DFT results

Q: What does HSE06 give for the point defect Lu_Ta in lutetium orthotantalate (I4_1/a) (remark: further charges may be stable)?
A: The charge-state transition level (0/2-) referenced to the VBM is 1.13 eV and the charge-state transition level (0/2-) under the CBM is 4.88 eV.

Task: estimate the r2SCAN with HSE06 band edges result for the point defect H_i in Al2Sr3P4 (C2/c).
Answer: charge-state transition level (+/-) referenced to the VBM 1.37 eV and charge-state transition level (+/-) under the CBM 0.60 eV

Task: estimate the HSE06 result for the point defect Eu_In in amorphous In0.4O0.6 (mean of the individual site values) (remark: this method failed its lab check; a learned potential made the glass; the carrier often lies away from the defect).
Answer: charge-state transition level (+/0) referenced to the VBM 0.58 eV and donor ionization energy (+/0) 1.54 eV

Q: What does r2SCAN give for Be on Ga's site in beta-Ga2O3 (C2/m)?
A: The charge-state transition level (+/0) referenced to the VBM is -0.10 eV and the acceptor ionization energy (0/-) is 0.40 eV.